## Ca3 In2 O6 (space group Pmc21)
self-consistent phonons (a learned potential corrected by r2SCAN, on DFT's structure as the potential relaxed it when warm) results
vibrational free energy at 300 K by SCPH in a potential corrected to r2SCAN: 27.5 meV per atom
volume at 300 K by SCPH in a potential corrected to r2SCAN: 13.41 Å³ per atom
anharmonicity σ at 300 K by SCPH in a potential corrected to r2SCAN: 0.226